DFT results

* SnSi7 (Amm2): DFT-r2SCAN softest optical mode frequency at q = 0 (negative if unstable) 69.42 1/cm, direction-averaged CLTE at 300 K 3.273 10⁻⁶/K, Grüneisen coefficient at a temperature of 300 K 0.542, isobaric heat capacity at 300 K 164.32 J/(mol K), entropy at 298.15 K 172.88 J/(mol K)
* TaPt (P4/nmm): DFT-PBEsol softest optical mode frequency at q = 0 (negative if unstable) 114.0 1/cm, direction-averaged CLTE at 300 K 6.669 10⁻⁶/K, Grüneisen coefficient at a temperature of 300 K 2.067, isobaric heat capacity at 300 K 49.54 J/(mol K), entropy at 298.15 K 79.08 J/(mol K)
* intermetallic Hf2MoPt (Fm-3m, cubic): PET-OMAD-S (machine-learned potential) softest optical mode frequency at q = 0 (negative if unstable) 129.6 1/cm, direction-averaged CLTE at 300 K 7.638 10⁻⁶/K, Grüneisen coefficient at a temperature of 300 K 1.782, isobaric heat capacity at 300 K 97.36 J/(mol K), entropy at 298.15 K 151.04 J/(mol K)
* half-Heusler ZrIrAs: DFT-r2SCAN softest optical mode frequency at q = 0 (negative if unstable) 169.3 1/cm, direction-averaged CLTE at 300 K 6.817 10⁻⁶/K, Grüneisen coefficient at a temperature of 300 K 1.716, isobaric heat capacity at 300 K 71.22 J/(mol K), entropy at 298.15 K 97.50 J/(mol K)
* anti-CdCl2-type yttrium hypocarbide (Y2C): DFT-PBEsol softest optical mode frequency at q = 0 (negative if unstable) 135.0 1/cm, direction-averaged CLTE at 300 K 6.477 10⁻⁶/K, Grüneisen coefficient at a temperature of 300 K 0.698, isobaric heat capacity at 300 K 68.34 J/(mol K), entropy at 298.15 K 84.96 J/(mol K)
* scandium silver selenide (ScAgSe2) (P-3m1, trigonal): DFT-r2SCAN softest optical mode frequency at q = 0 (negative if unstable) 50.04 1/cm, direction-averaged CLTE at 300 K 19.81 10⁻⁶/K, α⊥c(300 K) 15.39 10⁻⁶/K, c-axis coefficient of thermal expansion (CTE) at 300 K 28.65 10⁻⁶/K, Grüneisen coefficient at a temperature of 300 K 2.246, isobaric heat capacity at 300 K 99.68 J/(mol K)
* CdIn2GeO6 (R-3): DFT-PBEsol softest optical mode frequency at q = 0 (negative if unstable) 90.74 1/cm, direction-averaged CLTE at 300 K 4.916 10⁻⁶/K, Grüneisen coefficient at a temperature of 300 K 0.760, isobaric heat capacity at 300 K 198.9 J/(mol K), entropy at 298.15 K 213.2 J/(mol K)
* Ag2HgI4 (P-42m): DFT-PBEsol softest optical mode frequency at q = 0 (negative if unstable) 24.79 1/cm, direction-averaged CLTE at 300 K 17.66 10⁻⁶/K, Grüneisen coefficient at a temperature of 300 K 0.735, isobaric heat capacity at 300 K 174.16 J/(mol K), entropy at 298.15 K 390.67 J/(mol K) [observed: Ag2HgI4 (I-4): heat capacity 47.4 cal/(mol K) (298 K)]
* GaAl2N2Sb (P2_1, monoclinic): DFT-PBEsol softest optical mode frequency at q = 0 (negative if unstable) 97.60 1/cm, direction-averaged CLTE at 300 K 4.862 10⁻⁶/K, Grüneisen coefficient at a temperature of 300 K 0.826, isobaric heat capacity at 300 K 118.14 J/(mol K), entropy at 298.15 K 125.88 J/(mol K)
* intermetallic Hf2MoAg (Fm-3m, cubic): DFT-PBEsol softest optical mode frequency at q = 0 (negative if unstable) 140.0 1/cm, direction-averaged CLTE at 300 K 8.085 10⁻⁶/K, Grüneisen coefficient at a temperature of 300 K 1.718, isobaric heat capacity at 300 K 99.44 J/(mol K), entropy at 298.15 K 155.60 J/(mol K)
* MgSiO3 (C2/m): PET-OMAD-S (machine-learned potential) softest optical mode frequency at q = 0 (negative if unstable) 152.8 1/cm, direction-averaged CLTE at 300 K 10.48 10⁻⁶/K, Grüneisen coefficient at a temperature of 300 K 1.383, isobaric heat capacity at 300 K 82.95 J/(mol K), entropy at 298.15 K 66.10 J/(mol K) [observed: MgSiO3 (orthorhombic): Grüneisen parameter 0.926 (298 K, from measured expansion, bulk modulus and heat capacity); MgSiO3 (phase not stated): linear thermal expansion coefficient 12 10⁻⁶/K, heat capacity 19.586 cal/(mol K) (298 K), standard entropy 16.2 cal/(mol K) (298 K)]
* GeSn (Pmma): PET-OMAD-S (machine-learned potential) softest optical mode frequency at q = 0 (negative if unstable) 46.91 1/cm, direction-averaged CLTE at 300 K 6.580 10⁻⁶/K, Grüneisen coefficient at a temperature of 300 K 0.695, isobaric heat capacity at 300 K 47.80 J/(mol K), entropy at 298.15 K 79.06 J/(mol K)